PET-OMat-S (machine-learned potential) predicts that monoclinic Na2Co3P2Cl2 (C2/c) has a minimum optical phonon frequency ω_min at the Γ point (imaginary modes negative) of 23.85 cm^-1.
GGA-PBEsol gives antifluorite lithium telluride (+2.4% uniaxial deformation along [111]) a minimum optical phonon frequency ω_min at the Γ point (imaginary modes negative) of 238.3 cm^-1, a directionally averaged lattice thermal conductivity κL at 300 K of 7.063 W/m-K, a 300 K lattice thermal conductivity (LTC) transverse to the c axis of 7.075 W/m-K, a c-axis lattice thermal conductivity at 300 K of 7.040 W/m-K and an average lattice thermal conductivity of the isotopically pure crystal at 300 K of 7.540 W/m-K.
PET-OMAD-S (machine-learned potential) gives hexagonal TiWAlC (P-6m2) a minimum optical phonon frequency ω_min at the Γ point (imaginary modes negative) of 67.03 cm^-1.
PET-MAD-S 1.6 (machine-learned potential) predicts that trigonal ordered Ta1.5Nb0.5C (P3m1) has a minimum optical phonon frequency ω_min at the Γ point (imaginary modes negative) of 51.82 cm^-1.
PET-OMat-S (machine-learned potential) predicts that tetragonal IrAgNiAl3 (P4mm) has a minimum optical phonon frequency ω_min at the Γ point (imaginary modes negative) of 61.13 cm^-1.
GGA-PBEsol gives BeZnS2 (P-4m2) a minimum optical phonon frequency ω_min at the Γ point (imaginary modes negative) of 142.5 cm^-1.
GGA-PBE gives cubic Mn4P (Pm-3m) (remark: not the ground state) a minimum optical phonon frequency ω_min at the Γ point (imaginary modes negative) of -122.7 cm^-1.
PET-OMAD-S (machine-learned potential) predicts that hexagonal Ir3Pt (P-6m2) has a minimum optical phonon frequency ω_min at the Γ point (imaginary modes negative) of 53.96 cm^-1.
GGA-PBEsol predicts that hexagonal LiO (P63/mmc) has a minimum optical phonon frequency ω_min at the Γ point (imaginary modes negative) of 130.0 cm^-1, a directionally averaged lattice thermal conductivity κL at 300 K of 5.796 W/m-K, a 300 K lattice thermal conductivity (LTC) transverse to the c axis of 6.251 W/m-K, a c-axis lattice thermal conductivity at 300 K of 4.885 W/m-K and an average lattice thermal conductivity of the isotopically pure crystal at 300 K of 5.845 W/m-K.
GGA-PBEsol predicts that trigonal Hf2N2S (P-3m1) (P = 9 GPa) has a minimum optical phonon frequency ω_min at the Γ point (imaginary modes negative) of 125.6 cm^-1 and a c-axis lattice thermal conductivity at 300 K of 14.29 W/m-K.
PET-OMAD-S (machine-learned potential) gives tetragonal RuCuAl4 (I422) a minimum optical phonon frequency ω_min at the Γ point (imaginary modes negative) of 142.4 cm^-1.
optB88-vdW predicts that cubic magnesium stannide has a minimum optical phonon frequency ω_min at the Γ point (imaginary modes negative) of 176.8 cm^-1.
GGA-PBEsol gives cubic mercury(II) fluoride a minimum optical phonon frequency ω_min at the Γ point (imaginary modes negative) of 193.4 cm^-1.
PET-OMat-S (machine-learned potential) predicts that cubic InAlSi (F-43m) has a minimum optical phonon frequency ω_min at the Γ point (imaginary modes negative) of 136.3 cm^-1.
GGA-PBEsol predicts that orthorhombic NbTi3N4 (Cmmm) has a minimum optical phonon frequency ω_min at the Γ point (imaginary modes negative) of 162.3 cm^-1.
rVV10 gives hexagonal WMoS2Te2 (P-6m2) (-4.5% uniaxial deformation along [1-100]) a minimum optical phonon frequency ω_min at the Γ point (imaginary modes negative) of 22.79 cm^-1.